First-principles data

r²SCAN shifted to the HSE06 gap run on Eu2TmTaO6 (C2/m) finished: refractive index at long wavelengths = 2.20, electronic permittivity = 4.86, refractive index at 589 nm = 2.51, birefringence at long wavelengths = 0.030, birefringence at 589 nm = 0.172, onset of direct absorption at 1 per μm = 1.97 eV
r²SCAN+rVV10 shifted to the HSE06 gap run on ScPu2Br6 (C2/m) finished: refractive index at long wavelengths = 3.47, electronic permittivity = 12.0, birefringence at long wavelengths = 2.054, birefringence at 589 nm = 1.226, onset of direct absorption at 1 per μm = 0.89 eV
r²SCAN shifted to the HSE06 gap run on PtGdSb (F-43m) finished: refractive index at long wavelengths = 4.04, electronic permittivity = 16.3, refractive index at 589 nm = 4.71, onset of direct absorption at 1 per μm = 0.83 eV, computed onset above band gap = 0.05 eV, onset of direct absorption at 10 per μm = 1.55 eV
r²SCAN shifted to the HSE06 gap with spin–orbit coupling run on PaBaRbO4 (I4mm) finished: refractive index at long wavelengths = 1.85, electronic permittivity = 3.42, refractive index at 589 nm = 1.88, birefringence at long wavelengths = 0.069, birefringence at 589 nm = 0.071, Abbe number = 43
r²SCAN+rVV10 shifted to the HSE06 gap run on C7H3Br2NO (P-1) finished: refractive index at long wavelengths = 1.89, electronic permittivity = 3.57, refractive index at 589 nm = 1.95, birefringence at long wavelengths = 0.521, birefringence at 589 nm = 0.593, Abbe number = 19
r²SCAN+U shifted to the HSE06 gap run on MnZnAg2O4 (P2/m) finished: refractive index at long wavelengths = 2.61, electronic permittivity = 6.80, refractive index at 589 nm = 2.99, birefringence at long wavelengths = 0.098, birefringence at 589 nm = 0.177, onset of direct absorption at 1 per μm = 2.16 eV
r²SCAN+U shifted to the HSE06 gap run on CrIn2CsF6 (Pnnm) finished: refractive index at long wavelengths = 1.75, electronic permittivity = 3.06, refractive index at 589 nm = 1.80, birefringence at long wavelengths = 0.053, birefringence at 589 nm = 0.059, Abbe number = 20
r²SCAN shifted to the HSE06 gap run on WHfK2O6 (Fm-3m) finished: refractive index at long wavelengths = 2.14, electronic permittivity = 4.56, refractive index at 589 nm = 2.22, Abbe number = 19, onset of direct absorption at 1 per μm = 4.07 eV, computed onset above band gap = 0.64 eV
r²SCAN+U shifted to the HSE06 gap run on Ni4Li3O8 (C2/m) finished: refractive index at long wavelengths = 2.48, electronic permittivity = 6.16, refractive index at 589 nm = 2.83, birefringence at long wavelengths = 0.471, birefringence at 589 nm = 0.526, onset of direct absorption at 1 per μm = 2.26 eV
r²SCAN+rVV10 shifted to the HSE06 gap run on ZnRb2SbH (P21/m) finished: refractive index at long wavelengths = 2.40, electronic permittivity = 5.74, refractive index at 589 nm = 2.96, birefringence at long wavelengths = 0.567, birefringence at 589 nm = 1.138, onset of direct absorption at 1 per μm = 2.32 eV
r²SCAN+U shifted to the HSE06 gap run on VMn2O4 (Cm) finished: refractive index at long wavelengths = 2.87, electronic permittivity = 8.26, refractive index at 589 nm = 2.24, birefringence at long wavelengths = 0.491, birefringence at 589 nm = 0.568, onset of direct absorption at 1 per μm = 1.19 eV
r²SCAN+rVV10 shifted to the HSE06 gap run on GaF3·3H2O (R3m) finished: refractive index at long wavelengths = 1.44, electronic permittivity = 2.06, refractive index at 589 nm = 1.44, birefringence at long wavelengths = 0.054, birefringence at 589 nm = 0.054, Abbe number = 100